Simulation summary

## calcium boride (space group Pm-3m)
MS2 results
volume of the conventional unit cell: 70.52 Å³
number of atoms in the cell: 7

## phosphorus(III) oxide (space group Fd-3m)
LDA results
volume of the conventional unit cell: 1218 Å³
number of formula units Z: 16

## ordered HfSn0.5Ge0.5O4 (space group Immm)
SevenNet-0+D3(BJ) (machine-learned potential) results
volume of the conventional unit cell: 281.8 Å³
number of atoms in the cell: 24
volume per atom: 11.74 Å³

## ZrGe2Te4 (space group Cmmm)
r2SCAN+rVV10 results
volume of the conventional unit cell: 408.8 Å³
number of formula units Z: 2
volume per atom: 29.20 Å³

## La4TeSe3At4 (space group Cm)
r2SCAN+D3(BJ)-ATM results
volume of the conventional unit cell (24 atoms): 968.8 Å³

## PbSb2O6-type strontium metaantimonate
PBE+D3(BJ) results
volume of the conventional unit cell: 135.0 Å³
number of formula units Z: 1
volume per atom: 15.01 Å³

## Li2ReCl6 (space group P-31m)
r2SCAN results
volume of the conventional unit cell: 185.2 Å³
number of atoms in the cell: 9

## HfIr (space group P4/mmm)
MACE-MPA-0 (machine-learned potential) results
volume of the conventional unit cell: 34.87 Å³
number of formula units Z: 1
volume per atom: 17.44 Å³

## Mo2ReS5Te (space group Cm)
rVV10 results
volume of the conventional unit cell (18 atoms): 359.1 Å³

## monoclinic Ba2BiSbO6
PBEsol results
volume of the conventional unit cell: 311.3 Å³
number of atoms in the cell: 20
volume per atom: 15.57 Å³

## RbCdGeAs2 (space group P-1)
PET-MAD-S 1.6 (machine-learned potential) results
volume of the conventional unit cell (Z = 4): 559.6 Å³
volume per atom: 27.98 Å³

## PtPdAuIn (space group Pmm2)
PBE results
volume of the conventional unit cell (Z = 1): 68.93 Å³

## Ti5TaAl2C4 (space group P3m1)
r2SCAN results
volume of the conventional unit cell (Z = 1): 153.2 Å³

## Ag9Au17Bi (space group Imm2)
PBEsol results
volume of the conventional unit cell (Z = 2): 932.6 Å³

## Rh3Pd3Zn3InGa2 (space group Cmm2)
HSE06 results
volume of the conventional unit cell (24 atoms): 344.8 Å³
volume per atom: 14.37 Å³

## Ag3HfF9 (space group Cc)
r2SCAN results
volume of the conventional unit cell (52 atoms): 718.1 Å³

## RuNi5 (space group Amm2)
PBEsol results
volume of the conventional unit cell (12 atoms): 131.8 Å³
volume per atom: 10.98 Å³

## Ti3Mn (space group Pm-3m)
AM05 results
volume of the conventional unit cell: 60.67 Å³
number of formula units Z: 1
volume per atom: 15.17 Å³

## B2 RuAl (space group Pm-3m)
PBEsol results
volume of the conventional unit cell (2 atoms): 26.37 Å³

## AgAu2InSb2 (space group Cmcm)
r2SCAN+rVV10 results
volume of the conventional unit cell: 551.0 Å³
number of atoms in the cell: 24
volume per atom: 22.96 Å³

## CoV3O8 (space group P1)
r2SCAN+U results
volume of the conventional unit cell (Z = 1): 260.4 Å³

## C-type lutetium(III) oxide
PBEsol results
remark: doubtful
volume of the conventional unit cell (Z = 16): 1098 Å³
volume per atom: 13.72 Å³

## rock-salt aluminium nitride
PET-OMAD-S (machine-learned potential) results
volume of the conventional unit cell: 66.28 Å³
number of atoms in the cell: 8
volume per atom: 8.285 Å³

## Ta2VSi2 (space group P4/mbm)
PET-OMAD-S (machine-learned potential) results
volume of the conventional unit cell: 146.5 Å³
number of formula units Z: 2

## La2InSb (space group Cmcm)
r2SCAN results
volume of the conventional unit cell: 556.2 Å³
number of atoms in the cell: 16

## Ag2SiTe3 (space group Cmc21)
LDA results
volume of the conventional unit cell: 685.5 Å³
number of formula units Z: 4

## TlMnF6 (space group R-3)
PBEsol results
remark: doubtful: two programs disagree under PBEsol
volume of the conventional unit cell (hexagonal axes, 24 atoms): 358.9 Å³

## Ca4OF6 (space group P42/nmc)
r2SCAN results
volume of the conventional unit cell: 316.6 Å³
number of atoms in the cell: 22

## LuScNb2Si2 (space group P4mm)
PBEsol results
volume of the conventional unit cell: 111.9 Å³
number of formula units Z: 1
volume per atom: 18.65 Å³

## CdSnCl6 (space group R-3)
HSE06 results
volume of the conventional unit cell (hexagonal axes, Z = 3): 612.7 Å³

## Co3Si (space group I4/mcm)
SevenNet-0 (machine-learned potential) results
remark: doubtful
volume of the conventional unit cell (Z = 4): 170.0 Å³

## CoPt (space group Pmma)
MACE-MPA-0 (machine-learned potential) results
remark: not the ground state
volume of the conventional unit cell: 53.89 Å³
number of atoms in the cell: 4